Calculated properties

Ba1 O8 P2 Sn1 (No. 147), temp. 600 K
functional: r²SCAN
lattice thermal conductivity within one 100 nm grain (a): 1.4 W/(m K)
lattice thermal conductivity within one 100 nm grain (b): 1.4 W/(m K)
lattice thermal conductivity within one 100 nm grain (c): 0.89 W/(m K)

CdAs2 (I4122), interstitial H, in the growth that favours it most
functional: r²SCAN+rVV10 with HSE06 band edges
formation energy with Fermi level at valence band top (charge +1): 0.75 eV
formation energy with Fermi level at valence band top (charge 0): 1.68 eV
formation energy with Fermi level at valence band top (charge -1): 2.95 eV

C7 Ge1 Si8 (No. 25), Va_C (q = 0) (site 3 of 5), 32-atom simulation cell, with respect to the elemental phases
functional: r²SCAN
remark: doubtful
formation energy: 2.37 eV

RhAl3S6 (R-3)
functional: r²SCAN+SOC
volume: 17.5 Å³ per atom

O4 W1 Y1 (No. 65)
functional: MACE-MPA-0 (machine-learned potential)
volume: 13.6 Å³ per atom

Ag1 Cs1 Hf1 Te3 (No. 11), Hf_Ag, under the most favorable growth conditions for the defect
functional: r²SCAN+rVV10 with HSE06 band edges
formation energy with Fermi level at valence band top (charge +3): 0.68 eV
formation energy with Fermi level at valence band top (charge +2): 0.66 eV
formation energy with Fermi level at valence band top (charge +1): 0.83 eV
formation energy with Fermi level at valence band top (charge 0): 1.51 eV
formation energy with Fermi level at valence band top (charge -1): 2.56 eV

Ba8As3P2 (P2/m)
functional: r²SCAN+rVV10
elastic constant (C46): 6.6 GPa

BaTiO3 (C2221), N on O's site, site 8c at 0.25 0.08 0.08
functional: HSE
remark: further charges may be stable
transition level above valence band (+3/+2): 1.07 eV
transition level below conduction band (+3/+2): 2.53 eV
transition level above valence band (+2/-1): 1.57 eV
transition level below conduction band (+2/-1): 2.03 eV

Au2 Pt1 Zn2 (No. 65)
functional: r²SCAN
interband ε2 (3 eV): 11
interband ε2 (5 eV): 6.0

Cl1 Cu3 I2 (No. 44)
functional: HSE
computed band gap: 2.47 eV

Fe8 Mg3 Zr1 (No. 160)
functional: r²SCAN
site moments (Zr): -0.77 μB

Hf3 Si2 (No. 127), Bi_Si, 1/12 substitution
functional: r²SCAN-L
density of states within about 0.4 eV of the Fermi level: 0.615 states/eV per atom

Ge2 Sn1 Sr2 (No. 65)
functional: r²SCAN
interband ε2 (0.5 eV): 24
interband ε2 (0.75 eV): 26
interband ε2 (1 eV): 24
interband ε2 (1.25 eV): 20
interband ε2 (1.5 eV): 14
interband ε2 (2 eV): 12

As1 P3 (No. 6)
functional: r²SCAN+rVV10
mean Bader charge (As): 0.23 e
mean Bader charge (P): -0.08 e

Al5 Mo1 (No. 182)
functional: r²SCAN
states at the Fermi level per eV per atom of its element (Mo 4d): 0.44
states at the Fermi level per eV per atom of its element (Al 3p): 0.074

Cu2 F6 La1 (No. 12), (110) surface plane, 14.7 Å thin film
functional: r²SCAN
surface energy: 0.35 J/m²

Ge1 Ni3 S2 Se2 (No. 5)
functional: HSE
computed least direct gap: 0.90 eV

Ag2 S2 Se2 Sn1 Sr1 (No. 5)
functional: r²SCAN+rVV10
distance to the next valence band: 1.80 eV

SrYAgSe3 (Cmcm), holes
functional: HSE06+SOC
highest power factor over relaxation time (with a coefficient of at least 100 microvolt per K, 300 K): 5.0 ×10¹⁰ W/(m K² s)

α-alumina
functional: derived from r²SCAN and from the RPA on formation and cohesion (on r²SCAN's orbitals)
excess of the RPA's formation energy over the functional's: -0.102 eV per atom

WAl3 (Pmm2)
functional: r²SCAN+rVV10
density of states within about 0.4 eV of the Fermi level: 0.312 states/eV per atom

Ni1 S1 Se1 (No. 156)
functional: r²SCAN+rVV10
unscreened plasma energy of free electrons: 4.09 eV
lowest plasmon: 6.30 eV
plasmonic quality −ε1/ε2 at 633 nm: 0.17
sunlight absorbed by an opaque piece: 40 %
daylight through a 10 nm film: 19 %
width of hyperbolic range: 0.00 eV

Mg2SnN (P63/mmc)
functional: r²SCAN
resistivity times mean free path along worst axis: 65.1 ×10⁻¹⁶ Ω m²

As1 Nb1 O6 Sr1 (No. 149)
functional: r²SCAN
formation energy: -2.46 eV per atom

Ba2 O12 Pt3 Rh1 (No. 166)
functional: r²SCAN
bulk modulus: 131 GPa

As2 Cu1 Sn1 (No. 31)
functional: r²SCAN
unscreened plasma energy of free electrons: 3.68 eV
least unscreened plasma energy over polarisations: 3.08 eV
lowest plasmon: 15.75 eV
sunlight absorbed by an opaque piece: 54 %
daylight through a 10 nm film: 40 %
width of hyperbolic range: 0.00 eV

Cs4 K2 P1 Sb1 (No. 187), +1% [0001] uniaxial strain
functional: HSE
lattice constant a: 6.063 Å
lattice constant c: 11.88 Å
density: 3.349 g/cm³
mean distance to the nearest neighbour: 3.664 Å
shortest distance from Cs to its first shell of neighbours: 3.768 Å
longest distance from Cs to its first shell of neighbours: 4.099 Å

Ba1 Cu1 Mg2 (No. 63)
functional: r²SCAN
colour CIELAB (L*): 83
colour CIELAB (a*): -4
colour CIELAB (b*): -4
colour CIELAB (C*): 6

La3BiO4Br4 (Pmm2)
functional: r²SCAN+rVV10
computed least direct gap: 3.95 eV
computed band gap with spin-orbit coupling: 3.20 eV

La3Rh4Ga4 (I-43m)
functional: r²SCAN
field gradient Vzz (La): -23.1 ×10²¹ V/m²
field gradient's asymmetry (La): 0.00
quadrupole coupling size (La): 115 MHz
highest NQR line (La): 24.6 MHz
field gradient Vzz (Rh): -2.13 ×10²¹ V/m²
field gradient's asymmetry (Rh): 0.00

RuAl(110) deposited on LaOCl(001)
functional: r²SCAN+rVV10 with HSE06 band edges
electron barrier: 1.79 eV

Ni1 Pt1 Ru1 Ta1 (No. 47)
functional: r²SCAN
log moment slope with log volume: 2.50
hydrostatic bulk modulus: 273 GPa